Crystal & Space group & Theory & Remark & Total magnetic moment [μB per formula unit] \\
\hline
Cu2Pd2Pt2FeCr & C222 & optPBE-vdW & not the ground state & 6.68 \\
Li$_3$Cr$_2$SiF$_{12}$ & Fddd, orthorhombic & r²SCAN+U & the magnetic order is undecided & 7.00 \\